DFT results

Formula  Symmetry  Method  States at Fermi level with spin-orbit coupling [per eV per atom]
Mn2Au3Al  Cmmm, No. 65  DFT (r2SCAN)  0.33